DFT results

LaP(100) (Fm-3m)/YPtSb(100) (F-43m) interface by r²SCAN+rVV10 => separation work 1.18 J m⁻², smallest cross-interface atomic separation 2.58 Å, interface dipole Δ -0.68 eV
orthorhombic Ag3PSe4 (Pmn2_1) by DFT-LDA => theoretical largest energy gap near the Fermi level 0.296 eV, theoretical energy gap between occupied and unoccupied states 0.296 eV
amorphous As25Se70S5 (at.%) by r²SCAN+rVV10 (remark: a learned potential made the glass) => material density 4.23 g/cm^3
tetragonal RbNa2Pa2O7 (I4/mmm) by r²SCAN => total spin mag. moment incl. SO coupling 0.00 μB per formula unit